First-principles data

Task: estimate the r2SCAN meta-GGA result for ordered Sr₀.₂₅Ca₀.₇₅Ga [P4/mmm] (remark: metallic, and in good metals electrons carry most of the heat).
Answer: bulk over shear modulus 1.52, longitudinal sound speed 4.33 km/s, transverse sound speed 2.57 km/s, mean sound speed 2.84 km/s, Debye temperature 287 K and minimum lattice thermal conductivity 0.61 W/(m K)

Task: estimate the r2SCAN meta-GGA result for PdAu₂Ga₈ [C2/m].
Answer: states at the Fermi level 0.31 per eV per atom

Task: estimate the DFT (PBEsol) result for Al substituting for Ge in ScGe [C2/c] (1 in 14).
Answer: density of states within about 0.4 eV of the Fermi level 0.528 states/eV per atom

Q: What does r2SCAN meta-GGA give for ZrIr [P21/m]?
A: The colour CIELAB (L*) is 77, the colour CIELAB (a*) is 3, the colour CIELAB (b*) is 1 and the colour CIELAB (C*) is 3.